Simulation summary

hexagonal Zr2Fe3Al [P6_3/mmc]
functional: DFT (r2SCAN)
energy gain of the most stable spin configuration, collinear or otherwise, over ferromagnetic alignment: 15 meV per magnetic atom